Calculated properties

At the r²SCAN level, V5BaO8 in P4/m, tetragonal shows a conventional cell volume of 149.5 Å³ and a number of atoms in the cell of 14.
According to PBE+D4, Li4CS6O in P31m, trigonal has a cell volume (Z = 1) of 182.5 Å³ and a volume per atom of 15.21 Å³.
According to r²SCAN, GaIn3Au4Ba2 in P-4m2, tetragonal has a unit cell volume of 256.1 Å³ and a number of formula units Z of 1.
According to PBEsol, TlAu2Y in Fm-3m, cubic has a cell volume V (16 atoms) of 336.7 Å³.
According to PBEsol, Al3GaSb2As2 in Pmm2 has a unit cell volume of 207.3 Å³ and a number of atoms in the cell of 8.
According to r²SCAN, IrBi18Y5O36 in P-3, trigonal has a cell volume V of 1020 Å³ and a number of atoms in the cell of 60.
At the r²SCAN level, gamma-TeO2 in P212121 shows a volume of the unit cell (Z = 4) of 190.2 Å³.
According to r²SCAN, ordered Sn0.5Ge0.5O2 in I-4, tetragonal has a volume of the unit cell of 226.2 Å³ and a number of atoms in the cell of 12.
At the HISS level, RhZrHf4 in P4/mmm, tetragonal shows a cell volume V (6 atoms) of 126.2 Å³.
According to TM, Ru2Mo3Cr in R-3m, rhombohedral has a unit cell volume (hexagonal axes) of 262.7 Å³ and a number of atoms in the cell of 18.
According to r²SCAN, GaZnCsF6 in P312, trigonal has a cell volume of 157.9 Å³ and a number of formula units Z of 1.
According to r²SCAN, RbBiMo2O8 in Pccm has a unit-cell volume (24 atoms) of 383.0 Å³.
At the PBE+D3 level, tetragonal AuCsBr3 perovskite shows a unit cell volume (20 atoms) of 682.4 Å³.
At the SevenNet-0 (machine-learned potential) level, K2FCl in R-3m, rhombohedral shows a volume of the unit cell (hexagonal axes) of 309.6 Å³, a number of formula units Z of 3 and a volume per atom of 25.80 Å³.
At the HSE06 level, CoNa3O2 in P42/mnm, tetragonal shows a volume of the unit cell of 405.3 Å³ and a number of formula units Z of 4.
At the PET-OMat-S (machine-learned potential) level, TiNbO4 in Cmmm, orthorhombic shows a volume of the conventional unit cell of 138.0 Å³ and a number of atoms in the cell of 12.
According to PBEsol, Co5Ir in P-62m, hexagonal has a unit cell volume of 66.38 Å³ and a number of formula units Z of 1.
At the r²SCAN level, ZnHgMg3S5 in R3m, rhombohedral shows a conventional cell volume (hexagonal axes) of 679.0 Å³, a number of atoms in the cell of 30 and a volume per atom of 22.63 Å³.
According to r²SCAN, La5Si4 in P41212 has a cell volume V (Z = 4) of 1021 Å³ and a volume per atom of 28.35 Å³.
According to MACE-MPA-0 (machine-learned potential), RhCoMnHf in F-43m, cubic has a cell volume V (Z = 4) of 238.5 Å³.
According to r2SCAN+D3(BJ), InAt3 in C2/m, monoclinic has a volume of the unit cell (16 atoms) of 688.3 Å³.
According to r²SCAN, ZnRu2Nb in P4/mmm, tetragonal has a cell volume (4 atoms) of 58.37 Å³ and a volume per atom of 14.59 Å³.
At the PBEsol level, Zn3BeTeS3 in Cm, monoclinic shows a volume of the unit cell of 315.4 Å³, a number of atoms in the cell of 16 and a volume per atom of 19.72 Å³.
According to PET-OMat-S (machine-learned potential), WTiTa in Imma, orthorhombic has a volume of the conventional unit cell (Z = 4) of 205.7 Å³ and a volume per atom of 17.14 Å³.
At the Tersoff (force field) level, hexagonal diamond Si in P63/mmc, hexagonal shows a unit cell volume (4 atoms) of 80.00 Å³.
According to PBE, BC8 C has a volume of the conventional unit cell of 90.36 Å³, a number of atoms in the cell of 16 and a volume per atom of 5.647 Å³.
According to PBEsol, Sn2SO3 in R-3m, rhombohedral has a volume of the unit cell (hexagonal axes) of 593.9 Å³ and a number of atoms in the cell of 36.
At the r²SCAN level, UNb3 in Fm-3m shows a cell volume of 301.8 Å³ and a number of formula units Z of 4.
At the r²SCAN level, Ir3Fe5 in P4/mmm, tetragonal shows a volume of the conventional unit cell (8 atoms) of 105.7 Å³ and a volume per atom of 13.21 Å³.
According to r²SCAN, VAlO4 in C2/m, monoclinic has a unit cell volume (Z = 4) of 375.8 Å³.
According to MS2, CrSc3N in Pm-3m, cubic (remark: not the ground state) has a unit cell volume (5 atoms) of 89.19 Å³.
At the SCAN+rVV10 level, SnSe in Pm-3m shows a conventional cell volume (Z = 1) of 48.85 Å³ and a volume per atom of 24.42 Å³.